First-principles data

PW91 gives TiNbSi4 (F222) a conventional cell volume (24 atoms) of 350.2 Å³.

r²SCAN+rVV10 predicts that Zr3Te4 (P63/m) has a conventional cell volume (14 atoms) of 420.4 Å³.

r²SCAN gives LaFeSi (P4/nmm) a conventional cell volume of 124.0 Å³, a number of formula units Z of 2 and a volume per atom of 20.66 Å³.

r²SCAN+rVV10 predicts that TiV3 (P4/nmm) has a conventional cell volume (Z = 2) of 113.1 Å³.

r²SCAN gives ZrNbGa (I4/mmm) a conventional cell volume (Z = 4) of 226.6 Å³.

GGA-PBE predicts that Al3InSb2As2 (Cmm2) has a conventional cell volume of 450.5 Å³, a number of atoms in the cell of 16 and a volume per atom of 28.16 Å³.

r²SCAN predicts that Sc3CoGa3Ge2 (P-62m) has a conventional cell volume of 149.8 Å³ and a number of atoms in the cell of 9.

GGA-PBEsol predicts that Pb2Ge3Si3 (Cm) has a conventional cell volume of 405.7 Å³ and a number of formula units Z of 2.

PET-OMat-S (machine-learned potential) gives Mo (Im-3m) a conventional cell volume of 31.58 Å³ and a number of atoms in the cell of 2.

rVV10 predicts that Pt3NiO8 (R-3m) has a conventional cell volume (hexagonal axes) of 427.8 Å³, a number of atoms in the cell of 36 and a volume per atom of 11.88 Å³.

PET-OMAD-S (machine-learned potential) predicts that Cd2YCP (P4mm) has a conventional cell volume of 95.30 Å³, a number of atoms in the cell of 5 and a volume per atom of 19.06 Å³.

GGA-PBEsol predicts that K3NaCrCl6 (R-3m) has a conventional cell volume (hexagonal axes) of 931.1 Å³ and a number of formula units Z of 3.

GGA-PBE predicts that ZnSnN2 (R3m) has a conventional cell volume (hexagonal axes, Z = 3) of 167.7 Å³ and a volume per atom of 13.98 Å³.

HSE gives LiRbNa2S2 (P4mm) a conventional cell volume of 152.2 Å³ and a number of atoms in the cell of 6.

optPBE-vdW predicts that Mg2CrFeAl2O8 (Imm2) (remark: not the ground state) has a conventional cell volume (28 atoms) of 285.2 Å³.

vdW-DF predicts that MgHg3Te4 (Amm2) has a conventional cell volume of 619.5 Å³ and a number of formula units Z of 2.